Calculated properties

According to HSE06, Mg2Hg4Se3S3 (P1) has a unit-cell volume (12 atoms) of 317.9 Å³.
At the PBEsol level, Fe2PdNi6 (C2/m) shows a cell volume (18 atoms) of 199.9 Å³.
At the PBEsol level, Ru₂V₂Ti₂ScZr (P4̄m2, no. 115) shows a unit cell volume (8 atoms) of 126.9 Å³.
According to PBEsol, SnCoCa (P4/nmm, no. 129) has a unit cell volume of 129.2 Å³ and a number of formula units Z of 2.
At the HSE06 level, AgV₅ (Cmmm, no. 65) shows a volume of the unit cell (12 atoms) of 165.0 Å³.
At the r²SCAN+rVV10 level, strontium orthoplumbate (Sr₂PbO₄) (P2₁/m, no. 11) shows a unit-cell volume (Z = 2) of 255.8 Å³.
According to BEEF-vdW, ZnAg₂IrSc₄ (R3̄m, no. 166) has a unit-cell volume (hexagonal axes) of 461.3 Å³, a number of formula units Z of 3 and a volume per atom of 19.22 Å³.
According to HSE06, Cd₃Pt₂Sr (P6/mmm, no. 191) has a unit-cell volume of 133.7 Å³ and a number of atoms in the cell of 6.